With r2SCAN + SOC, we obtain for n-type carriers in WMo₂S₆ [P3m1] (remark: The undoped crystal's own electrons and holes change the coefficient by 10 μV/K or more up to 10¹⁸ per cm³ at 900 K, and the second set's often at heavier doping and lower temperature too. Those values hang on the gap, and on giving electrons and holes the same relaxation time. r2SCAN usually makes a gap too narrow. HSE06 gives these bands a gap of 1.45 eV) an absolute Seebeck coefficient S(T = 300 K) at doping level N = 1e+18 cm⁻³ of -613 μV K⁻¹, an absolute Seebeck coefficient S(T = 300 K) at doping level N = 1e+19 cm⁻³ of -415 μV K⁻¹, an absolute Seebeck coefficient S(T = 300 K) at doping level N = 1e+20 cm⁻³ of -225 μV K⁻¹ and an absolute Seebeck coefficient S(T = 300 K) at doping level N = 1e+21 cm⁻³ of -74 μV K⁻¹.

Calculations on SrRu2O6 [P63/mcm] with DFT-r2SCAN yield a F_vib(50 K) of 67 meV atom⁻¹, a F_vib(100 K) of 65 meV atom⁻¹, a F_vib(200 K) of 56 meV atom⁻¹, a F_vib(298 K) of 39 meV atom⁻¹, a F_vib(600 K) of -48 meV atom⁻¹ and a F_vib(1000 K) of -218 meV atom⁻¹.